Simulation summary

Br6CaCsY (P-31c); HSE06; calculated band gap 5.89 eV
ordered Hg0.4Cd0.4Zn0.2Se (I-4m2), conduction electrons; HSE06 with spin–orbit coupling; Seebeck coefficient at 900 K (doping 1e+18 per cm³) -310 μV/K; Seebeck coefficient at 900 K (doping 1e+19 per cm³) -149 μV/K